Formula & Space group & Case & Theory & Remark & Result \\
\hline
ZnCr2VO6 & P1 & - & hybrid DFT (HSE06) & - & calculated lowest direct bandgap 2.56 eV \\
PdRh2Ba6 & P-31m & - & DFT (r2SCAN) & - & electron population outside the atomic regions per formula unit 0.12 \\
Mn2Tl3NaCl8 & P-3m1 & - & hybrid DFT (HSE06) & - & largest absolute integrated magnetization in any Mn atomic sphere 4.28 μB \\
Na2YbMoO4(PO4) & Ibca & - & DFT (r2SCAN) & - & principal component of the electric field gradient at the sodium site -1.58 ×10²¹ V/m²; EFG asymmetry parameter η at the Na site 0.52; magnitude of e²qQ/h at the Na site 3.97 MHz; highest Na NQR frequency 2.08 MHz; principal component of the electric field gradient at the molybdenum site -4.47 ×10²¹ V/m²; EFG asymmetry parameter η at the Mo site 0.79 \\
SnTiZr3 & P21/c & - & DFT (r2SCAN) & - & mean atoms-in-molecules (AIM) charge on Zr 0.44 e; mean atoms-in-molecules (AIM) charge on Ti 0.28 e; mean atoms-in-molecules (AIM) charge on Sn -1.60 e \\
HfNiSiAs & P4/nmm & - & DFT (LDA) & - & V/N 14.7 Å³ per atom \\
RhAuBaP2 & I-4m2 & - & hybrid DFT (HSE06) & - & calculated band gap 0.00 eV \\
Eu4OCl6 & P63mc & - & r2SCAN+rVV10 and HSE06 & - & effective e33 along the optimum direction 0.22 C m⁻²; highest longitudinal piezoelectric charge constant d 6.0 pC/N; maximum shear piezoelectric response d_shear 7.3 pC/N; absolute value of the hydrostatic piezoelectric charge coefficient 1.4 pC/N; effective g33 along the optimum direction 78.6 mV m/N; maximum thickness-mode electromechanical coupling coefficient k_t² 1.1 % \\
ordered Mg0.8Zn0.2O & C2/m & holes & HSE06 + SOC & - & highest power factor normalised by the relaxation time at 300 K 28 ×10¹⁰ W/(m K² s); highest power factor normalised by the relaxation time at 600 K 51 ×10¹⁰ W/(m K² s); highest power factor normalised by the relaxation time at 900 K 63 ×10¹⁰ W/(m K² s) \\
ordered Hf0.5Zr0.5O2 & I-4m2 & under 5 GPa pressure & HSE06+BSE & - & binding energy E_bind of the lowest momentum-direct exciton 0.579 eV; photon energy of the first optically allowed exciton resonance 5.172 eV; n_BSE(589 nm) 2.140 \\
CsPN2 & Fd-3m & - & DFT-PBEsol & - & incompressibility 174 GPa \\
WSeS & P-3m1 & V on W's site, in the growth that favours it most & r2SCAN+rVV10 with HSE06 band edges & - & formation energy (EF = Eg/2) -0.13 eV \\
W4VNb & P4/mmm & - & DFT (r2SCAN) & metallic, and in good metals electrons carry most of the heat & ratio of bulk modulus to shear modulus 2.29; P-wave velocity VP 5.29 km/s; speed of sound (transverse waves) 2.78 km/s; average elastic wave velocity vm 3.11 km/s; Debye temperature 369 K; glass limit of κ_lat 0.96 W/mK \\
ordered In0.5Al0.5As0.25P0.75 & R3m & - & HISS+SOC & - & calculated minimum direct energy gap 2.034 eV \\
CuMg & R-3m & - & DFT (r2SCAN) & - & mean Mg Bader volume 6.8 Å3; mean Cu Bader volume 24.5 Å3 \\
Ba2EuTaO6 & R-3 & - & DFT (r2SCAN) & - & root-mean-square displacement of oxygen along the c axis at 298 K 0.125 angstrom; rms displacement of O perpendicular to c at 298 K 0.110 angstrom \\